Simulation summary

B2 LuIr [Pm-3m] was studied in AM05, where its formation enthalpy equals -0.82 eV/atom. Experimentally, it has a formation enthalpy of -171 kJ/mol (298 K, high temperature calorimetry).
AsGa was studied in r2SCAN, where its electronic part of the relative permittivity (εel) equals 11.6, its ionic contribution to the dielectric constant equals 1.96, its refractive index equals 3.41, its n_max − n_min equals 0.000, its reflectance in the transparent region below the gap equals 0.299 and its αe equals 8.47 Å³ per formula unit. As measured, it has an electronic permittivity of 10.91 and a refractive index of 3.6 (at 1-2 THz).
Within r2SCAN, YbRuIrSi2 [I-4m2] is found to have a N(EF) including spin-orbit coupling of 1.41 per eV per atom.
monoclinic CoSn2Y2 [No. 12] was studied in r2SCAN, where its elastic stiffness constant C46 equals -0.4 GPa.
orthorhombic MgO5V2 [No. 63] was studied in HSE06, where its magnitude of the largest V magnetic moment within atomic spheres equals 0.70 μB.
Within r²SCAN+rVV10, FeB-type ZrGe (110) grown on chalcopyrite MgGeAs2 (110) is found to have a shortest nearest-neighbour distance across the interface of 2.40 Å and an interface dipole (ID) of -0.53 eV.
Within r²SCAN+U, ludwigite-type BCoNi2O5 is found to have an electron effective mass me* along the b direction of 0.90 m₀, an electron effective mass along a of 5.2 m₀ and an electron m* (∥ c) of 5.4 m₀.
Within r2SCAN, orthorhombic Al4RaS7 [No. 31] (at a temperature of 600 K) is found to have a frequency ω at which the normalized cumulative κL of 100 nm grains reaches 50% of 111 cm^-1 and a frequency ω at which the normalized cumulative κL of 100 nm grains reaches 90% of 360 cm^-1.